Simulation summary

Sr3Ni7Si4 in P63/mmc by r2SCAN+rVV10 => unit cell volume 476.0 Å³, number of atoms in the cell 28
Sr$_{2}$PaP$_{3}$ in No. 12 by r2SCAN+rVV10 => unit cell volume 639.1 Å³, number of formula units Z 4
IrGe$_{4}$ in No. 152 by hybrid DFT (HSE06) => unit cell volume (15 atoms) 260.6 Å³, volume per atom 17.37 Å³
Sr$_{10}$As$_{2}$S$_{7}$ in No. 14 by DFT (r2SCAN) => unit cell volume 2232 Å³, number of atoms in the cell 76